Simulation summary

r2SCAN+rVV10 run on CsRa₂I₅ in Immm finished: ΔHf = -1.93 eV atom⁻¹